DFT-LDA predicts that Cr5Te8 [P-3m1, trigonal] has a volume of the unit cell (Z = 1) of 303.0 Å³.